Sr$_2$TiGeO$_6$ in #123 by r2SCAN+rVV10 -> volume of the unit cell 113.8 Å³, number of formula units Z 1
post-aragonite BaCO$_3$ by hybrid DFT (HSE06) -> unit cell volume 134.7 Å³, number of atoms in the cell 10, volume per atom 13.47 Å³
CaYSn$_2$ in #123 by HSEsol -> volume of the conventional unit cell 105.8 Å³, number of formula units Z 1
WNb2Al in P4/mmm by hybrid DFT (HSE06) -> unit-cell volume 67.04 Å³, number of atoms in the cell 4